Task: estimate the PBEsol result for KICl2 (space group R-3m).
Answer: elastic Debye temperature θD 113.2 K

Task: estimate the r2SCAN+D4 result for hexagonal SbBr3 (antimony tribromide) (space group #194).
Answer: electron band mass 1.04 m_0